DFT results

| Formula | Theory | Remark | Result |
|---|---|---|---|
| CuZn(110) on La-ended La2SiO5(010) (X1 oxyorthosilicate structure) | r²SCAN+rVV10 with HSE06 band edges | - | φ_Bn 2.25 eV |
| NiAl (110)/PdS2 monolayer | r²SCAN+rVV10 with HSE06 band edges | the sheet didn't stay whole; this method failed a lab check: a barrier's change between two contacts, against spectra | φ_Bn 0.693 eV; φ_Bp 1.54 eV |
| MAX-phase V2GaC (0001)/rock-salt NaH (100) Schottky contact | r²SCAN+rVV10 with HSE06 band edges | this method failed a lab check: a barrier's change between two metals on one substrate | φ_Bn 0.46 eV; φ_Bp 4.43 eV |
| Ca2N/phosphorene monolayer | r²SCAN+rVV10 with HSE06 band edges | the sheet didn't stay whole; this method failed a lab check: a barrier's change between two contacts, against spectra | φ_Bn 0.338 eV; φ_Bp 1.179 eV |
| Pm-3m PrCd(111) on P21/c ZrO2(110) | r²SCAN+rVV10 with HSE06 band edges | this method failed a lab check: a barrier's change between two metals on one substrate; 4f levels left out | φ_Bn 0.854 eV; φ_Bp 4.35 eV |
| Fm-3m NdS(100) on Im-3 IrP3(100) | r²SCAN+rVV10 with HSE06 band edges | this method failed a lab check: a barrier's change between two metals on one substrate; 4f levels left out | φ_Bn 1.06 eV; φ_Bp -0.368 eV |
| tetragonal InBi (102)/monoclinic Nb2O5 (100) Schottky contact | r²SCAN+rVV10 with HSE06 band edges | this method failed a lab check: a barrier's change between two metals on one substrate | φ_Bn 0.18 eV; φ_Bp 3.92 eV |
| monoclinic Ta2Se3 (10-1)/trigonal Pr2O2Se (0001) Schottky contact | r²SCAN+rVV10 with HSE06 band edges | this method failed a lab check: a barrier's change between two metals on one substrate; 4f levels left out | φ_Bn 1.22 eV; φ_Bp 1.78 eV |
| Pm-3m NdZn(110) on I41/a SrMoO4(001) | r²SCAN+rVV10 with HSE06 band edges | this method failed a lab check: a barrier's change between two metals on one substrate; 4f levels left out | φ_Bn 0.464 eV; φ_Bp 4.72 eV |
| fcc Ag (111)/cubic ErNiSb (110) Schottky contact | r²SCAN+rVV10 with HSE06 band edges | this method failed a lab check: a barrier's change between two metals on one substrate; 4f levels left out | φ_Bn 0.206 eV; φ_Bp 0.192 eV |
| Ti3Pt on top of 3C-SiC (110) | r²SCAN with HSE06 band edges | this method failed its lab check | φ_Bn 0.00 eV; φ_Bp 2.22 eV |
| PdSi on top of Ga2AsSb (001) | r²SCAN with HSE06 band edges | this method failed a lab check: a barrier's change between two contacts on one III–V crystal; this method failed a lab check: a barrier's change between two nitrides or other such compounds on Si or Ge | φ_Bn 0.164 eV; φ_Bp 0.247 eV |